Mg$_{2}$Ge$_{3}$O$_{8}$ (space group P4$_{3}$32); HSE06; calculated minimum direct energy gap: 5.40 eV; bandgap calculated with spin–orbit coupling (SOC): 5.35 eV